First-principles data

r²SCAN gives La2 Pt6 Si1 (space group R-3m) a volume of the unit cell (hexagonal axes, Z = 6) of 1021 Å³ and a volume per atom of 18.90 Å³.
r²SCAN gives Lu2Cr2C3 (space group C2/m) a unit cell volume (14 atoms) of 177.9 Å³ and a volume per atom of 12.71 Å³.
HSE gives Cu1 Ga3 Nd1 (space group I4mm) a cell volume V of 185.7 Å³ and a number of formula units Z of 2.
r²SCAN gives Co2 Fe1 Ga1 N1 (space group P4/mmm) a volume of the unit cell of 52.45 Å³, a number of formula units Z of 1 and a volume per atom of 10.49 Å³.
r²SCAN+rVV10 gives Au1 Ba1 Sb1 Sn1 (space group Cmcm) a volume of the unit cell of 467.2 Å³ and a number of atoms in the cell of 16.
PET-OMAD-S+D3(BJ) (machine-learned potential) predicts that Ba2 Ge1 S8 Si1 Sr2 (space group Pm) has a cell volume of 337.0 Å³ and a number of formula units Z of 1.
r²SCAN predicts that H15 Hf2 Sc6 (space group Imm2) has a volume of the unit cell of 425.0 Å³, a number of atoms in the cell of 46 and a volume per atom of 9.240 Å³.
revPBE+D3 gives m-Li2ZrO3 a conventional cell volume of 235.7 Å³ and a number of atoms in the cell of 24.